Simulation summary

According to r²SCAN, cubic NaI in Fm3̄m has a volume of the conventional unit cell (Z = 4) of 270.6 Å³ and a volume per atom of 33.82 Å³.
At the GGA-PBEsol level, Fe2BC in P-6m2 shows a volume of the conventional unit cell of 125.0 Å³ and a number of formula units Z of 4.
At the PBE0 level, rhombohedral ordered Ga₀.₇₅Al₀.₂₅N in R3m shows a volume of the conventional unit cell (hexagonal axes, 24 atoms) of 266.9 Å³.
According to BEEF-vdW, tetragonal Ba₂IrZnN in P4/mmm has a volume of the conventional unit cell (Z = 1) of 130.8 Å³.
At the LDA level, tetragonal ScYN₂ in P4/mmm shows a volume of the conventional unit cell (4 atoms) of 50.06 Å³.
According to HSE, tetragonal MgP₂H₄ in I4̄2d has a volume of the conventional unit cell (Z = 4) of 618.5 Å³.
According to LDA, rhombohedral TaNbCo₃Ni in R3m has a volume of the conventional unit cell (hexagonal axes, 18 atoms) of 215.7 Å³ and a volume per atom of 11.98 Å³.
According to GGA-PBEsol, monoclinic HfCuAl₂ in C2/m has a volume of the conventional unit cell of 125.2 Å³ and a number of formula units Z of 2.
At the r²SCAN level, monoclinic Ba₂CrUS₆ in C2/m shows a volume of the conventional unit cell of 485.0 Å³ and a number of atoms in the cell of 20.
At the PET-MAD-S 1.6 (machine-learned potential) level, tetragonal CaRhN in P4/mmm shows a volume of the conventional unit cell (3 atoms) of 48.15 Å³.
According to r²SCAN, hexagonal perovskite Ba₅Ta₄O₁₅ has a volume of the conventional unit cell of 345.4 Å³ and a number of atoms in the cell of 24.
According to GGA-PBEsol, Al3BN4 in R3m has a volume of the conventional unit cell (hexagonal axes, Z = 3) of 224.7 Å³.
According to HSE, vacancy-ordered double perovskite Cs₂TeBr₆ has a volume of the conventional unit cell (Z = 4) of 1413 Å³.
According to WC, Hf2Zr2CN3 in P-3m1 has a volume of the conventional unit cell of 95.58 Å³ and a number of atoms in the cell of 8.
According to r²SCAN, orthorhombic Ti₃TaMn₄ in Fmmm has a volume of the conventional unit cell (64 atoms) of 850.4 Å³.
At the r²SCAN level, ScHf3C4 in C2/m shows a volume of the conventional unit cell of 200.5 Å³ and a number of formula units Z of 2.